Computed values

According to MS1, Ag3Te2 in P4mm has a DOS near E_F (about ±0.2 eV) of 0.448 states/eV per atom.
According to optPBE-vdW, Ga5PN3Sb in #44 has a DOS near E_F (about ±0.2 eV) of 0.191 states/eV per atom.
At the r2SCAN level, SrNi2P2 in #139 shows a DOS near E_F (about ±0.2 eV) of 0.595 states/eV per atom.
At the rSCAN level, Pt2CuZn in #65 shows a DOS near E_F (about ±0.2 eV) of 0.359 states/eV per atom and an average Fermi velocity of 7.146 10⁵ m/s.
At the PBEsol level, Ta6AlSn in #200 shows a DOS near E_F (about ±0.2 eV) of 1.313 states/eV per atom.
According to HSE06, MoPt3Cu2 in P4/mmm has a DOS near E_F (about ±0.2 eV) of 0.421 states/eV per atom.
According to PBEsol, PdCo2Pt5Ni2 in #10 (uniaxial [100] strain of +2%, laterally clamped) has a DOS near E_F (about ±0.2 eV) of 1.207 states/eV per atom, a spin polarization near the Fermi level of -49.53 %, a largest on-site spin moment of 1.950 μB, an elastic strain energy of 6.438 meV/atom and a σ_uniaxial (tensile > 0) of 7.497 GPa.
At the PBEsol level, VMnIrNi in Pmmm (+2% uniaxial strain along [100]) (remark: doubtful) shows a DOS near E_F (about ±0.2 eV) of 0.814 states/eV per atom, an average Fermi velocity of 3.188 10⁵ m/s, a spin polarization near the Fermi level of 4.79 %, a largest on-site spin moment of 1.963 μB, an elastic strain energy of 3.529 meV/atom and a σ_uniaxial (tensile > 0) of 4.585 GPa.
At the LDA level, tetragonal yttrium disilicide shows a DOS near E_F (about ±0.2 eV) of 0.437 states/eV per atom.
According to AM05, Si4CSn3 in Pmm2 has a DOS near E_F (about ±0.2 eV) of 0.158 states/eV per atom.
At the PBEsol level, the (100) surface of Ti3InN in C2/m (13.3 Å film) shows a DOS near E_F (about ±0.2 eV) of 0.861 states/eV per atom.
According to LDA, LaCo in #166 has a DOS near E_F (about ±0.2 eV) of 1.567 states/eV per atom and an average Fermi velocity of 1.641 10⁵ m/s.